Computed values

When Zr<sub>2</sub>GaC [R3m] is calculated with DFT-r2SCAN, the lattice parameter a is 3.317 Å, the c-axis length is 21.46 Å, the density is 6.436 g/cm^3, the mean NN distance is 2.467 Å and the minimum pair distance r<sub>min</sub> around Ga sites is 2.999 Å.

We ran GW (G₀W₀@LDA) on RbLiSe [P4/nmm] (+2.4% uniaxial strain along [100]) and found that its theoretical E<sub>g</sub>^dir is 3.748 eV.